First-principles data

monoclinic As2Se2Te [C2/m, monoclinic] by rev-vdW-DF2 => binding energy of chains 413 meV/Å, free chain's energy above the lowest solid 418 meV/Å